1. BaZnAsI [R-3m]: PET-OMat-S+D3(BJ) (machine-learned potential) unit cell volume (hexagonal axes, 24 atoms) 772.0 Å³, volume per atom 32.16 Å³
2. CaHN [I4mm]: optB88-vdW unit cell volume (6 atoms) 71.05 Å³, volume per atom 11.84 Å³
3. LuSn2NbO6 [R3m]: r²SCAN unit cell volume (hexagonal axes) 441.6 Å³, number of formula units Z 3, volume per atom 14.72 Å³
4. B2 TiFe: r²SCAN volume of the unit cell 25.44 Å³, number of formula units Z 1
5. Co2Fe3 [R-3m]: EAM (force field) unit-cell volume (hexagonal axes) 170.9 Å³, number of formula units Z 3
6. MgHg3SSe3 [P3m1]: PET-OMat-S (machine-learned potential) unit cell volume 231.0 Å³, number of atoms in the cell 8
7. Cd4HgS5 [P3m1]: PET-OMAD-S (machine-learned potential) unit-cell volume 497.2 Å³, number of formula units Z 2
8. Na3H2At [I4/mmm]: r²SCAN volume of the conventional unit cell (12 atoms) 253.3 Å³